Q: What does r2SCAN+rVV10 give for TaIrS4 (tantalum iridium sulfide) [Pmn21]?
A: The calculated Eg is 0.51 eV.